First-principles data

With r2SCAN+rVV10, we obtain for InPo (R3m) an energy per unit area required to peel a layer from the bulk of 16.4 meV/Å^2, an exfoliation energy per atom of 70 meV atom⁻¹, a single-layer ionization energy (IE) of 5.25 eV and an E_vac − E_CBM (monolayer) of 3.84 eV. With r2SCAN+D4, we obtain for Nb4Ta6O22BrF3 (P1) an energy per unit area required to peel a layer from the bulk of 5.7 meV/Å^2. Calculations on PtBa2 (R-3m) with r2SCAN+rVV10 yield an energy per unit area required to peel a layer from the bulk of 32.3 meV/Å^2, an exfoliation energy per atom of 193 meV atom⁻¹, a single-layer electronic density of states at the Fermi energy of 1.20 per eV per atom, a monolayer work function of 2.47 eV and a layer height h from lowest to highest nucleus of 3.28 Å. With r2SCAN+rVV10, we obtain for OsOCl2 (Immm) an energy per unit area required to peel a layer from the bulk of 18.4 meV/Å^2, an exfoliation energy per atom of 61 meV atom⁻¹, a single-layer ionization energy (IE) of 5.51 eV and an E_vac − E_CBM (monolayer) of 4.78 eV. With r2SCAN+rVV10, we obtain for SbP2 (C2/m) an energy per unit area required to peel a layer from the bulk of 22.3 meV/Å^2, an exfoliation energy per atom of 101 meV atom⁻¹, a single-layer electronic density of states at the Fermi energy of 0.08 per eV per atom, a monolayer work function of 4.97 eV and a layer height h from lowest to highest nucleus of 2.66 Å. With r2SCAN+D4, we obtain for SbAsSe3 (P2_1/c) an energy per unit area required to peel a layer from the bulk of 18.1 meV/Å^2, a depth of the highest occupied state below the vacuum level in an isolated layer of 5.595 eV, a total magnetic moment per area of an isolated single layer of 0 μB per nm², a calculated difference between the minimum direct gap and the fundamental band gap of the freestanding monolayer of 0.18 eV and a calculated Eg(monolayer) − Eg(bulk) of 0.58 eV. Calculations on 1T-HfSe2 (P-3m1) with r2SCAN+D4 yield an energy per unit area required to peel a layer from the bulk of 13.8 meV/Å^2. Calculations on In3SCl7 (P3m1) with r2SCAN+rVV10 yield an energy per unit area required to peel a layer from the bulk of 11.6 meV/Å^2, an exfoliation energy per atom of 50 meV atom⁻¹, a vacuum level difference between the two sides of the monolayer of 0.04 eV, a layer height h from lowest to highest nucleus of 2.98 Å and a single-layer strain on separation from the parent crystal of 0.0 %. With r2SCAN+rVV10, we obtain for brucite MgO2H2 an energy per unit area required to peel a layer from the bulk of 35.2 meV/Å^2 and an E_exf (no vdW term) of 21.5 meV/Å^2. Calculations on Nb3TaS8 (R-3m) with r2SCAN+rVV10 yield an energy per unit area required to peel a layer from the bulk of 21.9 meV/Å^2, an exfoliation energy per atom of 72 meV atom⁻¹, an exfoliation energy from a more stable stacking of 24.0 meV/Å^2, a single-layer electronic density of states at the Fermi energy of 0.60 per eV per atom and a monolayer work function of 5.38 eV. With r2SCAN+rVV10, we obtain for TaInSe4 (C2/m) an energy per unit area required to peel a layer from the bulk of 19.2 meV/Å^2, an exfoliation energy per atom of 79 meV atom⁻¹ and a single-layer ionization energy (IE) of 5.69 eV. With r2SCAN+rVV10, we obtain for IrBa (R-3m) an energy per unit area required to peel a layer from the bulk of 32.3 meV/Å^2, an exfoliation energy per atom of 134 meV atom⁻¹, an exfoliation energy from a more stable stacking of 32.6 meV/Å^2, a single-layer electronic density of states at the Fermi energy of 0.81 per eV per atom and a monolayer work function of 2.57 eV.